Computed values

Sr₄Ru₆O₁₈F (space group I23, No. 197)
functional: r2SCAN
Sr 4d projected DOS at the Fermi level (states/eV per Sr atom): 0.038
Ru 4d projected DOS at the Fermi level (states/eV per Ru atom): 0.71
O 2p projected DOS at the Fermi level (states/eV per O atom): 0.17
F 2p projected DOS at the Fermi level (states/eV per F atom): 0.001

NbCoP (space group P2₁/m, No. 11)
functional: r2SCAN
Nb 4d projected DOS at the Fermi level (states/eV per Nb atom): 0.83
Co 3d projected DOS at the Fermi level (states/eV per Co atom): 0.83
P 3p projected DOS at the Fermi level (states/eV per P atom): 0.085

Pt3Cu5 (space group Cmmm)
functional: r2SCAN
Pt 5d projected DOS at the Fermi level (states/eV per Pt atom): 0.50
Cu 3d projected DOS at the Fermi level (states/eV per Cu atom): 0.20

Mn₂Pt₉Sb (space group P4/mmm, No. 123)
functional: r2SCAN
Mn 3d projected DOS at the Fermi level (states/eV per Mn atom): 0.20
Pt 5d projected DOS at the Fermi level (states/eV per Pt atom): 0.76
Sb 5s projected DOS at the Fermi level (states/eV per Sb atom): 0.049
Sb 5p projected DOS at the Fermi level (states/eV per Sb atom): 0.21

Mg₄Ga₂N (space group I4₁/amd, No. 141)
functional: r2SCAN
Ga 4s projected DOS at the Fermi level (states/eV per Ga atom): 0.020
Ga 4p projected DOS at the Fermi level (states/eV per Ga atom): 0.27
N 2p projected DOS at the Fermi level (states/eV per N atom): 0.052

Ta₄Nb₅Pd (space group P4/mmm, No. 123)
functional: r2SCAN
Ta 5d projected DOS at the Fermi level (states/eV per Ta atom): 0.86
Nb 4d projected DOS at the Fermi level (states/eV per Nb atom): 1.06
Pd 4d projected DOS at the Fermi level (states/eV per Pd atom): 0.37

HfNbZn₄ (space group F-43m, No. 216)
functional: r2SCAN
Hf 5d projected DOS at the Fermi level (states/eV per Hf atom): 0.79
Nb 4d projected DOS at the Fermi level (states/eV per Nb atom): 1.33
Zn 3d projected DOS at the Fermi level (states/eV per Zn atom): 0.015

ScPtSi (space group Pnma, No. 62)
functional: r2SCAN
Sc 3d projected DOS at the Fermi level (states/eV per Sc atom): 0.53
Pt 5d projected DOS at the Fermi level (states/eV per Pt atom): 0.17
Si 3p projected DOS at the Fermi level (states/eV per Si atom): 0.27

DyCr2Si2 (space group I4/mmm)
functional: r2SCAN
Dy 5d projected DOS at the Fermi level (states/eV per Dy atom): 0.41
Cr 3d projected DOS at the Fermi level (states/eV per Cr atom): 0.56
Si 3p projected DOS at the Fermi level (states/eV per Si atom): 0.19

U₂Ni₃CuSi₄ (space group P-4m2, No. 115)
functional: r2SCAN
U 6d projected DOS at the Fermi level (states/eV per U atom): 0.48
U 5f projected DOS at the Fermi level (states/eV per U atom): 1.33
Ni 3d projected DOS at the Fermi level (states/eV per Ni atom): 0.38
Cu 3d projected DOS at the Fermi level (states/eV per Cu atom): 0.12
Si 3p projected DOS at the Fermi level (states/eV per Si atom): 0.19

Zr₂RuB₆ (space group Pbam, No. 55)
functional: r2SCAN
Zr 4d projected DOS at the Fermi level (states/eV per Zr atom): 0.38
Ru 4d projected DOS at the Fermi level (states/eV per Ru atom): 0.59
B 2p projected DOS at the Fermi level (states/eV per B atom): 0.081

YTaSn (space group P4/nmm, No. 129)
functional: r2SCAN
Y 4d projected DOS at the Fermi level (states/eV per Y atom): 0.47
Ta 5d projected DOS at the Fermi level (states/eV per Ta atom): 0.54
Sn 5s projected DOS at the Fermi level (states/eV per Sn atom): 0.004
Sn 5p projected DOS at the Fermi level (states/eV per Sn atom): 0.078